LaLuCu₂O₂Te₂ (P4mm) | HSE06 | computed band gap: 1.94 eV
Ag₂HgSnSTe₃ (Cm), +0.8% biaxial strain in the (010) plane | HSE06 | computed band gap: 0.46 eV
Sc2FeC2 (C2/m) | HSE06 | computed band gap: 0.00 eV
Tl₂MnI₂Br₂ (C2/m) | HSE06 | computed band gap: 3.33 eV
Mg₂CdZnSe₄ (I4̄2m) | DD-RSH-CAM with spin-orbit coupling | computed band gap: 3.32 eV
Na2LiMnCl6 (P1) | HSE06 | computed band gap: 1.82 eV
C-type GaP₃O₉ | r2SCAN | computed band gap: 6.05 eV
LaNi2Ga (P63/mmc) | r2SCAN | computed band gap: 0.00 eV
TaNb₃Be₄B₄ (P4₂cm) | HSE06 | computed band gap: 0.00 eV
HfP₂ (P6/mmm) | WC | computed band gap: 0.00 eV
CsRbPdH₂ (R3m) | r²SCAN+rVV10 | computed band gap: 2.07 eV
BaAuIn₂Si (I4mm) | HSEsol | computed band gap: 0.00 eV